Calculated properties

[r2SCAN] TiNbMoMn (F-43m): absorption of a small sphere in water (400 to 700 nm) = 12 μm²/μm³, absorption of a small sphere in water (700 to 1350 nm) = 3.4 μm²/μm³
[PBE0] Pd2Cl5F3 (Cm), -2.4% biaxial strain parallel to (001): calculated smallest direct gap = 2.059 eV
[r2SCAN+rVV10] C6H14CuN2O5 (C2/c): electron density of states mass = 16 m_e, effective density of conduction states at 300 K = 1.6e+21 per cm³, distance to the next conduction band of its spin = 1.95 eV, hole mass = 27 m_e, hole density of states mass = 16 m_e, effective density of valence states at 300 K = 1.6e+21 per cm³
[r2SCAN] magnesium nickel iridium boride (Mg3Ni2Ir3B) (P-62m) (remark: metallic, and in good metals electrons carry most of the heat): bulk over shear modulus = 2.22, longitudinal sound speed = 5.06 km/s, transverse sound speed = 2.69 km/s, mean sound speed = 3.00 km/s, Debye temperature = 380 K, minimum lattice thermal conductivity = 1.0 W/(m K)
[r2SCAN+rVV10] C14H20O4 (P-1): hole mass (at 4° from [1−10]) = 6.5 m_e, hole mass (at 4° from [110]) = 20 m_e
[r2SCAN] intermetallic Zr3Ni4Bi4 (I-42m): distance to the next valence band = 0.14 eV
[r2SCAN] ordered LaGa0.5Al3.5 (P-4m2): shear modulus = 26.8 GPa, Young's modulus = 71.3 GPa, Poisson ratio = 0.33, density = 4.21 g/cm³, hydrostatic bulk modulus = 70.2 GPa, universal anisotropy index = 0.68
[r2SCAN+U shifted to the HSE06 gap] magnesium manganese vanadium fluoride (MgMnVF6) (P42nm): refractive index at 589 nm (across c) = 1.48, refractive index at 589 nm (along c) = 1.51
[HSE06 + spin-orbit coupling] GaAs0.125P0.875/GaAs on GaAs(001): electron barrier from the first layer into the second = -0.083 eV, hole barrier from the first layer into the second = -0.227 eV, calculated first layer's gap = 1.615 eV, calculated second layer's gap = 1.304 eV
[r2SCAN+rVV10 with HSE06 band edges] Co(0001) on NaF(001) (rock salt structure): electron barrier = 4.05 eV
[PBEsol] ordered In0.75Al0.25P0.75As0.25 (Amm2), -2.4% biaxial strain parallel to (010): lowest optical phonon at the zone centre (negative if imaginary) = 45.79 cm⁻¹
[PBEsol] rhenium iron boride (ReFeB4) (Pmma), (102) surface: work function = 5.09 eV
[r2SCAN] LaB2O4Cl (P-1): shear modulus = 36.7 GPa, Young's modulus = 95.3 GPa, Poisson ratio = 0.30, density = 3.98 g/cm³, hydrostatic bulk modulus = 72.4 GPa, universal anisotropy index = 3.1
[r2SCAN] intermetallic Pr2Ni2Cd (P4/mbm) (remark: 4f levels left out): calculated band gap = 0.00 eV
[r2SCAN+rVV10 and r2SCAN] Ag2CdSiSe3S (Cm) (remark: signs depend on the cell's orientation): piezoelectric strain coefficient (d11) = 0.9 pC/N, piezoelectric strain coefficient (d12) = -0.9 pC/N, piezoelectric strain coefficient (d13) = 0.1 pC/N, piezoelectric strain coefficient (d15) = -17.0 pC/N, piezoelectric strain coefficient (d24) = 17.9 pC/N, piezoelectric strain coefficient (d26) = 0.8 pC/N
[HSE06] KSmO2 (R-3m): net moment = 1.25 μB per atom
[r2SCAN] scandium palladium germanide (Sc6Pd5Ge) (Immm): permittivity at 633 nm (ε1) = -4.0, permittivity at 633 nm (ε2) = 7.0
[PBEsol] MgAg2SiSSe3 (Cm), Cl_Se center (site 1 of 2), 1 of 12 replaced: substitution energy = 0.40 eV
[r2SCAN] MgGa2O4 (P4122), (100) surface, ending in half a plane of Ga2O4 over MgGa3O4: surface energy = 1.72 J/m²
[r2SCAN+rVV10] amorphous Hf40Si34Al26 oxynitride with 50% N (remark: a learned potential made the glass): mean Born charge (Al) = 2.87 e, mean Born charge (Hf) = 4.59 e, mean Born charge (N) = -2.69 e, mean Born charge (O) = -2.29 e, mean Born charge (Si) = 3.34 e
[HSE06] amorphous Hf33.33O66.67, Co_i center (remark: this method missed its lab check; a learned potential made the glass): standard deviation over sites of the vertical level above valence band (charge +3 to +2) = 0.28 eV, standard deviation over sites of the vertical level above valence band (charge +2 to +1) = 0.35 eV, standard deviation over sites of the vertical level above valence band (charge +1 to +2) = 0.22 eV, standard deviation over sites of the vertical level above valence band (charge 0 to +1) = 0.38 eV
[r2SCAN] KGaPH (P3m1), absolute temperature 300 K: lattice thermal conductivity (a) = 5.4 W/(m K), lattice thermal conductivity (b) = 5.4 W/(m K), lattice thermal conductivity (c) = 3.3 W/(m K)
[r2SCAN+rVV10] ordered La3PSe0.5S1.5 (C2/m): electrons per atom (filled shells, La 5d) = 2.0, electrons per atom (filled shells, La 4f) = 0.2, band centre from the Fermi level (filled shells, La 4f) = -2.50 eV, electrons per atom (filled shells, P 3p) = 3.7, band centre from the Fermi level (filled shells, P 3p) = -2.69 eV, electrons per atom (filled shells, Se 4p) = 4.5
[r2SCAN] Cu2PtSn (Pmmn): interband ε2 (3 eV) = 12, interband ε2 (5 eV) = 7.3
[r2SCAN+rVV10] intermetallic Pb4Bi3 (I-43d): density = 10.73 g/cm³, energy above competing phases = 14 meV/atom, cohesive energy = 2.85 eV/atom, states at Fermi level = 0.55 per eV per atom
[HSE06 + spin-orbit coupling] bismuth oxysulfide (Pnnm), positive charge carriers (holes): Seebeck coefficient at 600 K (doping 1e+18 per cm³) = 714 μV/K, Seebeck coefficient at 600 K (doping 1e+19 per cm³) = 516 μV/K, Seebeck coefficient at 600 K (doping 1e+20 per cm³) = 324 μV/K, Seebeck coefficient at 600 K (doping 1e+21 per cm³) = 179 μV/K
[r2SCAN] yttrium silver fluoride (Y2Ag5F12) (C2/m) (remark: has imaginary modes; without LO-TO splitting): top optical phonon = 467 cm⁻¹
[r2SCAN] strontium aluminosilicate (C2/c), absolute temperature 300 K: lattice thermal conductivity (a) = 1.8 W/(m K), lattice thermal conductivity (b) = 1.4 W/(m K), lattice thermal conductivity (c) = 1.6 W/(m K)
[r2SCAN with HSE06 band edges] zirconium dodecaboride on 3C-SiC(110) (remark: this method failed its lab check): electron barrier = 0.46 eV, hole barrier = 1.77 eV
[r2SCAN] KNaS (Pnma): shear modulus = 16.9 GPa, Young's modulus = 42.2 GPa, Poisson ratio = 0.25, density = 2.09 g/cm³, hydrostatic bulk modulus = 27.3 GPa, universal anisotropy index = 0.29
[r2SCAN+rVV10] Fm-3m Ag(100) on P42/mnm FeF2(001): shortest distance across = 2.62 Å, interface dipole = 0.65 eV
[r2SCAN] cesium magnesium hydride (Cs3MgH5) (I4/mcm) (remark: without LO-TO splitting): top optical phonon = 1330 cm⁻¹